DFT results

r2SCAN with spin-orbit coupling predicts that shandite-type Tl$_{2}$Pd$_{3}$S$_{2}$ has an inversion energy by r2SCAN (negative if inverted) of -0.55 eV. r2SCAN with spin-orbit coupling gives RuBi4I2 in I4/m an inversion energy by r2SCAN (negative if inverted) of 0.65 eV. r2SCAN with spin-orbit coupling gives cubic SnHgLi$_{2}$ in F$\bar{4}$3m an inversion energy by r2SCAN (negative if inverted) of -1.03 eV. r2SCAN with spin-orbit coupling predicts that rucklidgeite (Bi$_{2}$PbTe$_{4}$) has an inversion energy by r2SCAN (negative if inverted) of -0.45 eV. r2SCAN with spin-orbit coupling predicts that monoclinic BiBr in C2/m has an inversion energy by r2SCAN (negative if inverted) of -0.05 eV. r2SCAN with spin-orbit coupling predicts that antifluorite PbMg$_{2}$ has an inversion energy by r2SCAN (negative if inverted) of 0.22 eV. r2SCAN with spin-orbit coupling predicts that NaCl-type SnSe has an inversion energy by r2SCAN (negative if inverted) of -0.59 eV. r2SCAN with spin-orbit coupling gives cubic PdRbCl$_{3}$ in Pm$\bar{3}$m (spins: c) an inversion energy by r2SCAN (negative if inverted) of 1.11 eV. r2SCAN with spin-orbit coupling predicts that triclinic WI$_{4}$Cl$_{2}$ in P$\bar{1}$ has an inversion energy by r2SCAN (negative if inverted) of -0.02 eV. r2SCAN with spin-orbit coupling predicts that rhombohedral BiTlS$_{2}$ in R$\bar{3}$m has an inversion energy by r2SCAN (negative if inverted) of 0.11 eV.